| Compound | Symmetry | Theory | 11 component of the elastic stiffness tensor in Voigt notation [GPa] | 12 component of the elastic stiffness tensor in Voigt notation [GPa] | 13 component of the elastic stiffness tensor in Voigt notation [GPa] | 22 component of the elastic stiffness tensor in Voigt notation [GPa] | 23 component of the elastic stiffness tensor in Voigt notation [GPa] | 33 component of the elastic stiffness tensor in Voigt notation [GPa] |
|---|---|---|---|---|---|---|---|---|
| Ge3Se4 | C2/m | DFT-r2SCAN | 77.3 | 36.0 | 35.8 | 97.5 | 30.4 | 85.1 |